rhombohedral CuGaO₂(011̄2) on a cubic InP(100) substrate by r²SCAN+rVV10 => separation work 0.779 J m-2, shortest interatomic distance across the interface 2.18 Å, interface dipole Δ 0.111 eV
As4PbS8 (space group F-43m), at 4.5 GPa by DFT (PBEsol) => density of states N(E) averaged over approximately E_F ± 0.4 eV 0.312 states/eV per atom
Hf₅NiRu₄ (space group P4/mmm) by DFT (r2SCAN) => Hf 5d PDOS at E_F (states/eV/Hf atom) 0.29, Ni 3d PDOS at E_F (states/eV/Ni atom) 0.34, Ru 4d PDOS at E_F (states/eV/Ru atom) 0.15
Ga₂MgTe₄ (space group I4̄2m), at a temperature of 300 K by r²SCAN+rVV10 => lattice thermal conductivity 6.6 W/mK, monoisotopic lattice thermal conductivity 6.7 W/mK, κ_lat (grain size 100 nm) 3.9 W/mK, phononic thermal diffusivity 5.2 mm²/s, constant-volume heat capacity 1.25 MJ/(m³ K), heat-capacity-weighted mean anharmonic linewidth relative to frequency (%) 0.81
O₁₀SrV₄ (space group P1̄), neutral Sr-site vacancy (v_Sr), Sr-rich limit by r²SCAN+U => ΔM_tot -2 μB
Li2ZnSiS4 (space group I-4) by mTASK => calculated minimum direct band gap 5.396 eV
hcp yttrium (space group P6₃/mmc) by DFT (r2SCAN) => highest phonon frequency ω_max 151 cm^-1, centroid of the phonon DOS 110 cm^-1, Debye temperature Θ_D based on the mean phonon frequency ⟨ω⟩ 210 K, widest phononic band gap 0 cm^-1, E_ZPE 20.4 meV/atom, c_v at 298 K 0.274 kJ/(kg K) [measured: Debye temperature 244.4 K (α, calorimetric, value at 0 K)]
AgGa₃Y₂ (space group Cm) by DFT (r2SCAN) => ρ × λ (worst axis) 24.3 ×10⁻¹⁶ Ω m², spin polarisation of the current 27 %
CuS₂Y (space group P3m1) by DFT (r2SCAN) => highest phonon frequency ω_max 365 cm^-1, highest LO phonon frequency at Γ 362 cm^-1, centroid of the phonon DOS 189 cm^-1, Debye temperature Θ_D based on the mean phonon frequency ⟨ω⟩ 363 K, widest phononic band gap 20 cm^-1, E_ZPE 35.2 meV/atom
BiK₂O₆Pu (space group Fm3̄m) by r²SCAN+U => net magnetization 0.00 μ_B/atom
Pd2AuSe3 (space group P-3m1) by DFT (r2SCAN) => E_f -0.26 eV per atom
Fd-3m NdMg2(111) on P63/mmc C(0001) by r²SCAN+rVV10 => separation work 0.92 J m-2, shortest interatomic distance across the interface 2.58 Å, work function difference (NdMg₂ minus C) -1.01 eV